DFT results

* V12CrSi3 (Pmmm): r2SCAN with spin–orbit coupling orbital magnetic moment of chromium with spins along the b axis -0.013 μB, orbital moment μ_L of Cr for spins parallel to the c axis -0.012 μB
* CuP (Cmcm): DFT (r2SCAN) ⟨V_Bader⟩(Cu) 12.7 Å³, ⟨V_Bader⟩(P) 16.7 Å³
* gold(100) [Fm-3m] grown on CsHgF3(100) [Pm-3m]: r2SCAN+rVV10 (remark: this method failed a lab check: work of separation) work of separation 0.943 J m-2
* Ca2AgSn3 (Cm): DFT (r2SCAN) elastic constant C11 80.7 GPa, elastic constant C12 43.2 GPa, elastic constant C13 25.4 GPa, elastic constant C22 74.8 GPa, elastic constant C23 38.1 GPa, elastic constant C33 70.0 GPa
* (0 1 0)-oriented Mn2HfWO8 surface (Cmmm), thickness t = 3.5 Å: PBEsol+DMFT (remark: not the ground state) largest local d moment surviving at long times in the paramagnet 3.961 μB, highest instantaneous on-site magnetic moment of the d electrons 4.035 μB
* ScMg5Pd2 (Immm): DFT (r2SCAN) Sc 3d partial density of states at the Fermi level per eV per Sc atom 1.27, Pd 4d partial density of states at the Fermi level per eV per Pd atom 0.13
* Cs2Hg5 (C2/m): DFT (r2SCAN) atomic volume 37 Å^3/atom
* Mn2NiCu2 (P42/m): DFT (r2SCAN) calculated band-gap energy 0.0 eV
* CaHfO3 (R3c): LMBJ calculated band-gap energy 6.6 eV
* Pd2Si3 (P63/mmc): DFT (r2SCAN) atomic volume 16 Å^3/atom
* Cr2Co3Ir3 (Amm2): DFT (r2SCAN) ρλ along the worst axis 12.4 ×10⁻¹⁶ Ω m², spin polarisation of the current -47 %
* AgMg2InTe4 (I-42m), In monovacancy (V_In): r2SCAN+rVV10 with HSE06 band edges (-1/0) thermodynamic transition level above the valence band edge 0.92 eV, (-1/0) thermodynamic transition level below the conduction band edge 1.14 eV, (-3/-2) thermodynamic transition level above the valence band edge 1.73 eV, (-3/-2) thermodynamic transition level below the conduction band edge 0.33 eV
* Fe2CoAl (Pmmm): DFT (r2SCAN) ħω_p (intraband, unscreened) 5.34 eV, smallest principal Drude plasma energy ħω_p 5.23 eV, lowest-energy plasmon 17.30 eV, localised surface plasmon Q factor (−ε_1/ε_2) for 633 nm light 0.18, α_s (opaque sample) 40 %, VLT (10 nm film) 27 %
* (0 1 0)-oriented Sr8Cu3In4N5 surface (Immm), Sr4InN2-terminated, with Cu3In2N beneath: DFT (r2SCAN) surface energy per unit area 0.7 J m-2
* Li2GeVO5 (P4/nmm): r2SCAN+U enthalpy of formation -2.3 eV atom⁻¹
* tungsten mononitride (10-12) [P-6m2] grown on RbErS2(0001) [R-3m]: r2SCAN+rVV10 (remark: this method failed a lab check: work of separation) work of separation 0.326 J m-2
* CaIn4Sn (Cmcm): DFT (r2SCAN) L* value 93, CIELAB a* 0.00, b* (CIELAB color) 2, CIELAB chroma C* 2
* MgSc6S8 (Fm-3m): DFT (r2SCAN) wavelength of the dip in R(λ) 560 nm, R_min at the reflectivity dip 2 %
* ordered Hf0.5Zr0.5O2 (Pc), F-Ti pair (F_O–Ti_Hf), ordered arrangement of the alloy atoms: hybrid DFT (HSE06) (remark: shallow levels aren't counted) most positive stable charge state 2 e, minimum stable charge -1 e
* Ce4Pu3O12 (P-1): r2SCAN+U number of 5f electrons per plutonium atom in filled states 4.9, occupied Pu 5f band center relative to the Fermi level -2.18 eV, number of 2p electrons per oxygen atom in filled states 4.7, occupied O 2p band center relative to the Fermi level -4.07 eV
* Ca3CuAl3Si2 (P-62m): DFT (r2SCAN) spectral width of the hyperbolic regime 0.00 eV, average interband ε₂ between 800 and 2500 nm 26
* ordered Ba0.5Ca0.5PAs (P-1): BEEF-vdW calculated band-gap energy 0.0 eV
* MnInAlS4 (Imma): DFT (r2SCAN) valence-band separation E_v1 − E_v2 within the VBM spin channel 0.00 eV
* TlRaIO6 (P312): DFT (r2SCAN) DOS effective mass m_d* of the conduction band 0.44 m0, effective density of states for electrons at T = 300 K 7.3e+18 per cm³, gap to the next-higher conduction band 2.46 eV, hole effective mass m_h* 8.7 m0, m_dh* 22 m0, hole effective density of states (Nv) at 300 K 2.5e+21 per cm³
* orthorhombic gallium(III) selenide: r2SCAN and r2SCAN+rVV10 (remark: signs depend on the cell's orientation) r51^ion 1.37 pm/V, r13^ion 0.40 pm/V, r42^ion -0.03 pm/V, r23^ion 0.03 pm/V, r33^ion 0.02 pm/V
* Ag5Al3 (P-1): DFT (r2SCAN) ρλ along the worst axis 14.1 ×10⁻¹⁶ Ω m²
* K2NiWO2(PO4)2 (P41212): hybrid DFT (HSE06) magnitude of the largest Ni magnetic moment within atomic spheres 1.74 μB
* strontium sulfite (P21/m), for T = 600 K: DFT (r2SCAN) size of cubic forces relative to harmonic forces in per cent for classical thermal motion 20
* RbUGeO5 (C2/c): hybrid DFT (HSE06) calculated band-gap energy 3.9 eV
* (10-12)-oriented NiAs-type titanium monoantimonide surface (P63/mmc): DFT (r2SCAN) surface energy per unit area 1.1 J m-2
* Cs2NaCaCl5 (Cmc21): r2SCAN+rVV10 shifted to the HSE06 gap long-wavelength index of refraction 1.62, electronic dielectric constant 2.64, n at 589 nm 1.64, long-wavelength birefringence 0.016, optical birefringence at 589 nm 0.017, Abbe value 48
* SrSn (Cmcm): DFT (r2SCAN) average Sr Bader charge 1.34 e, average Sn Bader charge -1.34 e